First-principles data

formula & symmetry & method & result \\
\hline
Pb$_2$HgSn$_2$Te$_5$ & P4mm & PBEsol & unit-cell volume 304.3 Å³; number of atoms in the cell 10 \\
BiNiF6 & P-1 & r2SCAN & volume of the conventional unit cell (Z = 1) 115.5 Å³ \\
Pt2ZnGe3 & P-4m2 & r2SCAN & conventional cell volume (6 atoms) 106.6 Å³; volume per atom 17.77 Å³ \\
ScAg$_4$Zn$_5$ & P4/mmm & r2SCAN & conventional cell volume 160.7 Å³; number of formula units Z 1 \\
W2SSe3 & P3m1 & r²SCAN+D3(BJ) & unit cell volume 119.1 Å³; number of formula units Z 1 \\
V5Fe8Al3 & Pm-3m & r2SCAN & volume of the unit cell 187.5 Å³; number of formula units Z 1 \\
MgZn$_5$Se$_6$ & R3 & MACE-MPA-0 (machine-learned potential) & volume of the unit cell (hexagonal axes) 876.3 Å³; number of formula units Z 3; volume per atom 24.34 Å³ \\
Sr$_3$CaZn$_2$ & P4/mmm & r2SCAN & volume of the conventional unit cell 214.2 Å³; number of formula units Z 1; volume per atom 35.69 Å³ \\
WTiIr$_2$O$_8$ & Cmm2 & LDA & unit cell volume 252.4 Å³; number of formula units Z 2 \\
P$_4$O$_6$S & P2$_1$/c & r²SCAN+rVV10 & cell volume V 699.2 Å³; number of atoms in the cell 44; volume per atom 15.89 Å³ \\
Sn4Si & P2/m & r2SCAN & cell volume 2567 Å³; number of formula units Z 16 \\
LaNi$_3$PtGa$_6$ & Amm2 & SevenNet-0 (machine-learned potential) & conventional cell volume 351.8 Å³; number of atoms in the cell 22 \\